Calculated properties

We ran PBEsol+D3(BJ) on NaRbBi$_2$Te$_4$ [C2, no. 5] and found that its cell volume is 531.6 Å³, its number of formula units Z is 2 and its volume per atom is 33.22 Å³.
When TiCu$_2$ [Cmcm, no. 63] is calculated with DFT-r2SCAN, the unit-cell volume is 157.4 Å³, the number of formula units Z is 4 and the volume per atom is 13.12 Å³.
When CaPtPdGe2 [I-4m2] is calculated with PET-OMat-S (machine-learned potential), the unit-cell volume is 193.6 Å³ and the number of atoms in the cell is 10.
When ordered Ba$_{0.5}$Sr$_{0.5}$TiO$_3$ [P4/mmm, no. 123] is calculated with MACE-MPA-0 (machine-learned potential), the cell volume (10 atoms) is 126.8 Å³ and the volume per atom is 12.68 Å³.
When Hg$_{19}$As$_{10}$Br$_{18}$ [P$\bar{1}$, no. 2] is calculated with r2SCAN+rVV10, the unit-cell volume (47 atoms) is 1325 Å³ and the volume per atom is 28.20 Å³.
We ran r2SCAN+U on AgNbF$_6$ [R$\bar{3}$, no. 148] and found that its conventional cell volume (hexagonal axes, 24 atoms) is 385.9 Å³.
When 3R-molybdenum(IV) telluride is calculated with DFT (LDA), the cell volume V (hexagonal axes) is 224.0 Å³ and the number of formula units Z is 3.
We ran HISS on Cs$_2$NiH$_5$ [P4/mmm, no. 123] and found that its unit-cell volume (8 atoms) is 151.1 Å³.
We ran DFT-r2SCAN on K$_2$LiInBr$_2$Cl$_4$ [P1, no. 1] and found that its unit cell volume is 329.0 Å³ and its number of atoms in the cell is 10.
When YBiO$_4$ [P2/c, no. 13] is calculated with DFT-PBEsol, the unit-cell volume is 156.0 Å³ and the number of atoms in the cell is 12.
When Na2ZnSnO4 [C2/m] is calculated with MACE-MPA-0+D3(BJ) (machine-learned potential), the cell volume V is 185.1 Å³ and the number of atoms in the cell is 16.
When C20H46N2O2Zn2 [P-1] is calculated with r2SCAN+D3(BJ) (remark: doubtful: the cell isn't fully relaxed), the unit cell volume (Z = 1) is 581.3 Å³ and the volume per atom is 8.073 Å³.
When GeMgSeTe [P4/mmm, no. 123] is calculated with DFT (LDA), the unit-cell volume is 91.76 Å³ and the number of formula units Z is 1.
When KAuH3 [I4/mmm] is calculated with HSEsol, the conventional cell volume is 280.3 Å³ and the number of formula units Z is 4.
We ran DFT-r2SCAN on Ca$_2$PtFeN [P4/mmm, no. 123] and found that its cell volume V (Z = 1) is 89.81 Å³.
When Ta$_3$Mo$_3$Ge$_2$Si [P$\bar{6}$2m, no. 189] is calculated with HSE12s, the conventional cell volume is 138.8 Å³ and the number of formula units Z is 1.